compound, symmetry, system, functional, remark, result
"Y₂BiO₂(103)/RbLaO₂(101̄4), coincidence cell 2", -, -, r2SCAN+rVV10, this method failed a lab check: work of separation, work of separation 0.882 J/m²
rhombohedral B₃Ba₃GaO₉, R3̄, T = 600 K, r²SCAN, -, frequency below which heat is carried in 100 nm grains (50%) 51 cm-1; frequency below which heat is carried in 100 nm grains (90%) 152 cm-1